Task: estimate the r2SCAN result for K₃Os₂P₃ (No. 11).
Answer: states at Fermi level with spin-orbit coupling 0.59 per eV per atom and cohesive energy with spin-orbit coupling 4.00 eV/atom

Task: estimate the r2SCAN result for CuSbOSe (No. 26).
Answer: electrons per atom (filled shells, Cu 3d) 9.8, band centre from the valence band top (filled shells, Cu 3d) -2.43 eV, electrons per atom (filled shells, Sb 5s) 1.7, band centre from the valence band top (filled shells, Sb 5s) -8.55 eV, electrons per atom (filled shells, Sb 5p) 1.7 and band centre from the valence band top (filled shells, Sb 5p) -5.27 eV

Q: What does r2SCAN give for CaLa2TiO6 (P21/c)?
A: The elastic constant (C46) is 7.8 GPa.

Q: What does r2SCAN with spin–orbit coupling give for Y₂Ga₃Al₃(BO₃)₈ (No. 1)?
A: The valence spin splitting is 0.00 meV and the conduction spin splitting is 3 meV.

Task: estimate the r2SCAN result for Ba2PuTiO6 (Fm-3m).
Answer: volume 14.6 Å³ per atom

Task: estimate the r2SCAN result for KTi₂O₂N (No. 194).
Answer: net moment 0.00 μB per atom

Task: estimate the r2SCAN result for ScZr₃Sn₂ (No. 115).
Answer: bulk modulus 98 GPa

Task: estimate the r2SCAN+rVV10 result for a neutral missing germanium atom (v_Ge) in orthorhombic GeSe (in the germanium-rich limit).
Answer: unrelaxed formation energy 1.66 eV and change of net moment 0.0 μB

Q: What does r2SCAN give for MgZnSi (No. 216)?
A: The volume is 18.6 Å³ per atom.

Q: What does r2SCAN give for Ti₃GeCN (No. 164) (remark: metallic, and in good metals electrons carry most of the heat)?
A: The bulk over shear modulus is 1.51, the longitudinal sound speed is 8.13 km/s, the transverse sound speed is 4.82 km/s, the mean sound speed is 5.34 km/s, the Debye temperature is 696 K and the minimum lattice thermal conductivity is 1.9 W/(m K).

Task: estimate the r2SCAN result for Li2BaNpF8 (C2).
Answer: nearest neighbours (Li–F) 1.89 Å, nearest neighbours (Np–F) 2.23 Å and nearest neighbours (Ba–F) 2.59 Å

Q: What does r2SCAN shifted to the HSE06 gap give for CaGe(PO₄)₂ (No. 12)?
A: The refractive index at long wavelengths is 1.67, the electronic permittivity is 2.79, the refractive index at 589 nm is 1.68, the birefringence at long wavelengths is 0.037, the birefringence at 589 nm is 0.038 and the Abbe number is 74.